cubic Fr2NaAsBr6 (Fm-3m)
functional: DFT (PBEsol)
unit cell volume: 1350 Å³
number of formula units Z: 4
volume per atom: 33.76 Å³